double perovskite Ba2NiMoO6 (temperature: 300) was studied in Boltzmann equation in r2SCAN+U (remark: without scattering by spins), where its κl,avg (300 K, phonon BTE, r2SCAN+U) equals 6.57 W/mK, its lattice thermal conductivity along the least conductive direction at 300 K (BTE, r2SCAN+U) equals 6.57 W/mK and its κL,max/κL,min at 300 K from the r²SCAN+U phonon BTE equals 1.00.